YbBPO₅ (P3₂21, no. 154) by DFT (r2SCAN) → bulk over shear modulus 1.87, longitudinal sound speed 5.76 km/s, transverse sound speed 3.22 km/s, mean sound speed 3.58 km/s, Debye temperature 482 K, minimum lattice thermal conductivity 1.4 W/(m K)
Ba₂MnSnO₆ (Fm-3m, no. 225) by r²SCAN+U → bulk over shear modulus 1.47, longitudinal sound speed 6.67 km/s, transverse sound speed 3.98 km/s, mean sound speed 4.40 km/s, Debye temperature 558 K, minimum lattice thermal conductivity 1.5 W/(m K)
BiSbTe₃ (P2₁/m, no. 11) by r²SCAN+rVV10 → bulk over shear modulus 2.08, longitudinal sound speed 2.56 km/s, transverse sound speed 1.38 km/s, mean sound speed 1.54 km/s, Debye temperature 140 K, minimum lattice thermal conductivity 0.27 W/(m K)
Mn₂Pt₂O₇ (Fd-3m, no. 227) by r²SCAN+U (remark: metallic, and in good metals electrons carry most of the heat) → bulk over shear modulus 2.02, longitudinal sound speed 5.95 km/s, transverse sound speed 3.25 km/s, mean sound speed 3.63 km/s, Debye temperature 490 K, minimum lattice thermal conductivity 1.4 W/(m K)
Sc5Nb (Cmmm) by DFT (r2SCAN) (remark: metallic, and in good metals electrons carry most of the heat) → bulk over shear modulus 2.33, longitudinal sound speed 5.18 km/s, transverse sound speed 2.71 km/s, mean sound speed 3.03 km/s, Debye temperature 316 K, minimum lattice thermal conductivity 0.72 W/(m K)
Nb₅IrPt₄ (P4/mmm, no. 123) by DFT (r2SCAN) (remark: metallic, and in good metals electrons carry most of the heat) → bulk over shear modulus 2.08, longitudinal sound speed 5.29 km/s, transverse sound speed 2.86 km/s, mean sound speed 3.20 km/s, Debye temperature 377 K, minimum lattice thermal conductivity 0.96 W/(m K)
Pr₃Tl₅ (Cmcm, no. 63) by DFT (r2SCAN) (remark: metallic, and in good metals electrons carry most of the heat) → bulk over shear modulus 2.35, longitudinal sound speed 2.93 km/s, transverse sound speed 1.52 km/s, mean sound speed 1.71 km/s, Debye temperature 165 K, minimum lattice thermal conductivity 0.35 W/(m K)
YbPdSn (P-62m, no. 189) by DFT (r2SCAN) (remark: metallic, and in good metals electrons carry most of the heat) → bulk over shear modulus 2.78, longitudinal sound speed 3.53 km/s, transverse sound speed 1.74 km/s, mean sound speed 1.95 km/s, Debye temperature 209 K, minimum lattice thermal conductivity 0.50 W/(m K)
Dy2RhSi3 (P63/mmc) by DFT (r2SCAN) (remark: metallic, and in good metals electrons carry most of the heat) → bulk over shear modulus 1.48, longitudinal sound speed 5.39 km/s, transverse sound speed 3.22 km/s, mean sound speed 3.56 km/s, Debye temperature 398 K, minimum lattice thermal conductivity 0.93 W/(m K)
ZrW₃Fe₈ (P3m1, no. 156) by DFT (r2SCAN) (remark: metallic, and in good metals electrons carry most of the heat) → bulk over shear modulus 1.80, longitudinal sound speed 5.36 km/s, transverse sound speed 3.03 km/s, mean sound speed 3.37 km/s, Debye temperature 422 K, minimum lattice thermal conductivity 1.1 W/(m K)
BiMnAlO₅ (Pbam, no. 55) by r²SCAN+U → bulk over shear modulus 2.03, longitudinal sound speed 6.67 km/s, transverse sound speed 3.64 km/s, mean sound speed 4.06 km/s, Debye temperature 542 K, minimum lattice thermal conductivity 1.6 W/(m K)
RbGeB3O7 (Pna21) by DFT (r2SCAN) → bulk over shear modulus 1.48, longitudinal sound speed 4.47 km/s, transverse sound speed 2.66 km/s, mean sound speed 2.95 km/s, Debye temperature 374 K, minimum lattice thermal conductivity 0.99 W/(m K)
B2 CsAu by DFT (r2SCAN) → bulk over shear modulus 1.75, longitudinal sound speed 1.88 km/s, transverse sound speed 1.07 km/s, mean sound speed 1.19 km/s, Debye temperature 104 K, minimum lattice thermal conductivity 0.19 W/(m K) [experimental value: Debye temperature 72 K (CsCl type, from Moessbauer data, at 1 bar, Au-197 Moessbauer)]
C₁₄H₁₆FeN₂O₆ (P2₁/c, no. 14) by r²SCAN+rVV10 → bulk over shear modulus 2.54, longitudinal sound speed 4.45 km/s, transverse sound speed 2.26 km/s, mean sound speed 2.54 km/s, Debye temperature 364 K, minimum lattice thermal conductivity 1.2 W/(m K)
Ba3FeSb2O6 (C2/m) by r²SCAN+U (remark: metallic, and in good metals electrons carry most of the heat) → bulk over shear modulus 1.69, longitudinal sound speed 4.63 km/s, transverse sound speed 2.66 km/s, mean sound speed 2.96 km/s, Debye temperature 340 K, minimum lattice thermal conductivity 0.82 W/(m K)
HfZr2Fe9 (R-3m) by DFT (r2SCAN) (remark: metallic, and in good metals electrons carry most of the heat) → bulk over shear modulus 1.80, longitudinal sound speed 5.68 km/s, transverse sound speed 3.21 km/s, mean sound speed 3.57 km/s, Debye temperature 439 K, minimum lattice thermal conductivity 1.1 W/(m K)